At the PBE level, fluorite-type cobalt disilicide in Fm-3m shows a net moment per formula unit of 0.00 μB.

At the PBEsol level, Ga4Cu16Sc3Gd in P-43m (remark: another spin order may be lower) shows a net moment per formula unit of 7.04 μB.

According to r2SCAN+rVV10, ReCo2Te4 in C2/m has a net moment per formula unit of 0.00 μB.

According to r2SCAN, RbReO4 in I-4 has a net moment per formula unit of 0.00 μB.

At the r2SCAN+rVV10 level, HCrO2 in Cmcm (remark: another spin order may be lower) shows a net moment per formula unit of 3.0 μB.

At the r2SCAN level, Ni3BP in Pnma shows a net moment per formula unit of 0.00 μB.

At the vdW-DF3-opt2 level, RhTi in P4/mmm shows a net moment per formula unit of 0.00 μB.

At the r2SCAN+rVV10 level, Sc3SeS3 in I4_132 shows a net moment per formula unit of 0.00 μB.

At the r2SCAN level, Pt6Rh2CoSc3 in C2/m (remark: another spin order may be lower) shows a net moment per formula unit of 2.78 μB.

At the r2SCAN level, CoFe3Nd2Si4 in C222 (remark: 4f moments left out; the magnetic order is undecided) shows a net moment per formula unit of 0.5 μB.

According to r2SCAN, Ti2NH in P3m1 has a net moment per formula unit of 0.00 μB.

According to r2SCAN+U, HfMnLi2O4 in P4_1 has a net moment per formula unit of 0.00 μB.

At the r2SCAN level, Zn3MnS2Te2 in R-3m (remark: another spin order may be lower) shows a net moment per formula unit of 5.03 μB.

At the optB88-vdW level, CrCs4S4 in I-42m (remark: another spin order may be lower) shows a net moment per formula unit of 2.00 μB.

According to r2SCAN, ScAgBa2O4 in P4/mmm has a net moment per formula unit of 0.00 μB.

According to r2SCAN, CaCu4Ga in P-6m2 has a net moment per formula unit of 0.00 μB.

According to r2SCAN, Ni4PdCr in F-43m (remark: not the ground state) has a net moment per formula unit of 6.30 μB.

At the AM05 level, CrCoH6 in R-3 (remark: another spin order may be lower) shows a net moment per formula unit of 3.00 μB.

At the r2SCAN+U level, Ti5Ca3O12 in R-3c (remark: the magnetic order is undecided) shows a net moment per formula unit of 0.00 μB.

According to HSE06, ZnCa2N2 in I4/mmm has a net moment per formula unit of 0.00 μB.

At the r2SCAN level, Sn2MgY3 in Pmc2_1 (remark: the magnetic order is undecided) shows a net moment per formula unit of 1.34 μB.

At the PBEsol level, TaZrSi in I4/mmm shows a net moment per formula unit of 0.00 μB.

At the r2SCAN level, Pd9Co3Ti4 in P-3m1 shows a net moment per formula unit of 3.08 μB.

According to r2SCAN, NaTlO2 in R-3m has a net moment per formula unit of 0.00 μB.

At the r2SCAN+U+rVV10 level, TiTl3Br6 in P2_1/c shows a net moment per formula unit of 1.0 μB.

According to r2SCAN, Cu3Ni4V2 in C2/m (remark: the magnetic order is undecided) has a net moment per formula unit of 0.00 μB.

According to r2SCAN+rVV10, IrAg2NaCl8 in P2/m has a net moment per formula unit of 1.96 μB.

At the r2SCAN+U+rVV10 level, MnBiF6 in P2_1/m (remark: the magnetic order is undecided) shows a net moment per formula unit of 4.0 μB.

At the r2SCAN+rVV10 level, Gd2AsIBr in P3m1 shows a net moment per formula unit of 0.00 μB.

According to r2SCAN, SnCdMo4B4 in I-42m has a net moment per formula unit of 0.00 μB.

At the r2SCAN level, AlZnCaGe2 in P3m1 shows a net moment per formula unit of 0.00 μB.

According to PBE, Pt2Al in Fm-3m has a net moment per formula unit of 0.00 μB.